GeO6PbSe (P312)
functional: AM05
unit-cell volume: 116.1 Å³
number of formula units Z: 1
volume per atom: 12.90 Å³

C2LaNb (P63/mmc)
functional: DFT (r2SCAN)
unit-cell volume (Z = 2): 121.0 Å³
volume per atom: 15.12 Å³

MgOs2Si2 (I4/mmm)
functional: DFT (r2SCAN)
unit-cell volume (Z = 2): 158.7 Å³

SSe4Sn7Te2 (R-3m)
functional: DFT (PBEsol)
unit-cell volume (hexagonal axes): 1142 Å³
number of atoms in the cell: 42